First-principles data

Calculations on the (310) surface of tetragonal N₄Sc₄Ti (I4/m) with r2SCAN yield a surface formation energy of 1.46 J m-2.